Calculated properties

Crystal & Space group & Functional & Remark & Surface ionisation energy by DD-RSH-CAM [eV] & Surface electron affinity by DD-RSH-CAM [eV] \\
\hline
HgGa$_2$S$_4$(100) slab & I$\bar{4}$ & DD-RSH-CAM, as a correction to r2SCAN+rVV10 & about 0.4 eV less on a face of like energy & 7.73 & 4.48 \\